Ca2CuO2F2 [I4/mmm] was studied in r2SCAN meta-GGA (remark: without LO-TO splitting), where its highest Γ-point phonon frequency equals 598 cm-1. MgPb3Sn2Se6 [P3m1] (+5.4% shear strain between [11-20] and [1-100]) was studied in PET-OMAD-S (machine-learned potential) (remark: without LO-TO splitting), where its highest Γ-point phonon frequency equals 247 cm-1.